Simulation summary

[PBEsol+SOC] RbGdTe4 in P4/nbm, No. 125, (100) facet, 10.1 Å thick layer: specific surface energy = 0.42 J m⁻²